According to r2SCAN meta-GGA, YSnGe in Cmcm has a unit cell volume of 286.6 Å³ and a number of atoms in the cell of 12.
At the HSE06 hybrid DFT level, NaZnAs in P4/nmm shows a volume of the unit cell of 123.1 Å³, a number of atoms in the cell of 6 and a volume per atom of 20.51 Å³.